DFT results

At the HSEsol level, WGe₅C₆ [C222, no. 21] shows a unit-cell volume of 290.5 Å³ and a number of formula units Z of 2.
At the PBEsol level, CsRbBi₂S₄ [C2, no. 5] shows a unit cell volume (16 atoms) of 553.2 Å³.
According to PBE, Bi2TlAlO6 [P4/mmm] has a unit cell volume (Z = 1) of 135.0 Å³.
At the r2SCAN level, Li11Mg2N5 [P63/mmc] shows a unit cell volume (Z = 2) of 326.9 Å³ and a volume per atom of 9.080 Å³.
According to r²SCAN+rVV10, BeCu2SiTe4 [I-42m] has a unit-cell volume of 396.2 Å³ and a number of atoms in the cell of 16.
According to MS0, Y3PdNiCuAl3 [P-6] has a volume of the conventional unit cell (9 atoms) of 171.0 Å³.
At the r2SCAN level, Ba₂Au₆Tl₅In [Pm, no. 6] shows a unit-cell volume of 365.4 Å³ and a number of atoms in the cell of 14.
According to r2SCAN, SrBiO(AsO₄) [P-1, no. 2] has a cell volume V of 252.5 Å³ and a number of atoms in the cell of 16.
At the r2SCAN level, B2 ScAl shows a conventional cell volume of 38.36 Å³, a number of atoms in the cell of 2 and a volume per atom of 19.18 Å³.
At the PET-OMAD-S (machine-learned potential) level, CsKPtCl₃Br₃ [R3m, no. 160] shows a unit cell volume (hexagonal axes) of 806.0 Å³, a number of atoms in the cell of 27 and a volume per atom of 29.85 Å³.
At the r2SCAN level, B2 ZrRu [Pm-3m, no. 221] shows a unit cell volume of 34.64 Å³ and a number of atoms in the cell of 2.
According to AM05, NbWPd₂ [Pmmm, no. 47] has a volume of the unit cell of 60.82 Å³ and a number of atoms in the cell of 4.
At the HSE06 level, YAg₂Zn₂ [I4/mmm, no. 139] shows a unit-cell volume of 197.5 Å³ and a number of formula units Z of 2.
According to rev-vdW-DF2, In2SbTe3 [P-3m1] has a unit-cell volume (Z = 2) of 371.7 Å³.
According to HSE06, Au₂AlBSe₄ [I-4, no. 82] has a unit cell volume of 342.9 Å³ and a number of formula units Z of 2.
At the PET-OMAD-S (machine-learned potential) level, HfTi3Si4 [Pmmm] shows a volume of the unit cell (8 atoms) of 119.5 Å³ and a volume per atom of 14.93 Å³.